tetragonal Sn4Cu3PdBa2 (space group #115)
functional: r2SCAN
energy above the hull (EAH): 65 meV atom⁻¹
E_coh per atom: 3.73 eV atom⁻¹
electronic DOS g(EF): 0.47 per eV per atom
γ_band: 11.0 mJ/(mol K²)
theoretical density: 7.28 g/cc
formation energy with SOC: -0.442 eV atom⁻¹

TiNiRhGa (space group I-4m2)
functional: r2SCAN
energy above the hull (EAH): 33 meV atom⁻¹
E_coh per atom: 5.12 eV atom⁻¹
electronic DOS g(EF): 0.21 per eV per atom
γ_band: 2.00 mJ/(mol K²)
theoretical density: 8.73 g/cc

cubic In2RhLi (space group #225)
functional: PBEsol+DMFT
linear specific heat coefficient γ: 3.548 mJ/(mol K²)

hexagonal MgS (space group #186)
functional: r2SCAN
Cv(50 K): 8.2 J/(mol K)
Cv(100 K): 21.2 J/(mol K)
Cv(200 K): 37.6 J/(mol K)
Cv(298 K): 43.6 J/(mol K)
Cv(600 K): 48.2 J/(mol K)
Cv(1000 K): 49.2 J/(mol K)
expt.: MgS (Fm-3m): heat capacity 45.6 J/(mol K) (298 K)

orthorhombic ZnLa2Ge3 (space group #25)
functional: r2SCAN
energy above the hull (EAH): 22 meV atom⁻¹
E_coh per atom: 4.27 eV atom⁻¹
electronic DOS g(EF): 0.31 per eV per atom
γ_band: 4.38 mJ/(mol K²)
theoretical density: 6.67 g/cc

L11 NiCu
functional: PBEsol+DMFT
linear specific heat coefficient γ: 9.210 mJ/(mol K²)

ZrPtZn2 (space group Cmcm)
functional: r2SCAN
energy above the hull (EAH): 64 meV atom⁻¹
E_coh per atom: 4.22 eV atom⁻¹
electronic DOS g(EF): 0.61 per eV per atom
γ_band: 5.72 mJ/(mol K²)
theoretical density: 10.47 g/cc
formation energy with SOC: -0.641 eV atom⁻¹

amorphous (Hf0.85Ti0.15)O2
functional: r2SCAN+rVV10
remark: a learned potential made the glass
vibrational contribution to the entropy at 300 K: 2.38 k_B per atom
zero point energy EZP: 68.9 meV atom⁻¹

cubic AuAgCu2 (space group #225)
functional: r2SCAN
energy above the hull (EAH): 63 meV atom⁻¹
E_coh per atom: 3.50 eV atom⁻¹
electronic DOS g(EF): 0.28 per eV per atom
γ_band: 2.60 mJ/(mol K²)
theoretical density: 12.43 g/cc
formation energy with SOC: 0.008 eV atom⁻¹

hexagonal TiLaO3 (space group #194)
functional: PBEsol+DMFT
linear specific heat coefficient γ: 17.935 mJ/(mol K²)

tetragonal Ru4NbSc3 (space group #139)
functional: r2SCAN
energy above the hull (EAH): 0.0 meV atom⁻¹
E_coh per atom: 6.08 eV atom⁻¹
electronic DOS g(EF): 0.39 per eV per atom
γ_band: 7.28 mJ/(mol K²)
theoretical density: 8.16 g/cc

Zr2NbSnS8 (space group P2/m)
functional: PBEsol+DMFT
linear specific heat coefficient γ: 9.36 mJ/(mol K²)

cubic Ni4MgSb (space group #216)
functional: r2SCAN
energy above the hull (EAH): 146 meV atom⁻¹
E_coh per atom: 3.88 eV atom⁻¹
electronic DOS g(EF): 0.82 per eV per atom
γ_band: 11.58 mJ/(mol K²)
theoretical density: 8.02 g/cc
formation energy with SOC: -0.070 eV atom⁻¹

In4Ti5, film, in (110) orientation,, thickness ~7 Å, Al replacing the outermost In atoms
functional: PBEsol+DMFT
linear specific heat coefficient γ: 47.754 mJ/(mol K²)

BaTa2O6 (space group P-31m)
functional: r2SCAN
entropy of lattice vibrations at 50 K: 29.7 J/(mol K)
entropy of lattice vibrations at 100 K: 72.9 J/(mol K)
entropy of lattice vibrations at 200 K: 148.5 J/(mol K)
entropy of lattice vibrations at 298 K: 210.6 J/(mol K)
entropy of lattice vibrations at 600 K: 344.7 J/(mol K)
entropy of lattice vibrations at 1000 K: 453.6 J/(mol K)

tetragonal GaIn4Mg3Ba2 (space group #115)
functional: r2SCAN
energy above the hull (EAH): 64 meV atom⁻¹
E_coh per atom: 2.56 eV atom⁻¹
electronic DOS g(EF): 0.37 per eV per atom
γ_band: 8.7 mJ/(mol K²)
theoretical density: 5.09 g/cc